| formula | space group | theory | result |
|---|---|---|---|
| ScCo6Zn6 | Immm, No. 71 | r²SCAN | scandium 3d density of states at the Fermi energy per eV per scandium atom 0.62; cobalt 3d density of states at the Fermi energy per eV per cobalt atom 0.33; zinc 3d density of states at the Fermi energy per eV per zinc atom 0.007 |
| Al2PAs | R-3m, No. 166 | DFT-LDA | density of states within about 0.4 eV of the Fermi energy 0.332 states/eV per atom |
| TiPt2Zn2 | C2/m, No. 12 | r²SCAN | titanium 3d density of states at the Fermi energy per eV per titanium atom 1.16; platinum 5d density of states at the Fermi energy per eV per platinum atom 0.22; zinc 3d density of states at the Fermi energy per eV per zinc atom 0.011 |
| YCu3Ga2 | Cmmm, No. 65 | r²SCAN | spectral width of the hyperbolic regime 0.00 eV; mean imaginary dielectric constant ε₂ due to interband transitions at wavelengths of 800 to 2500 nm 22 |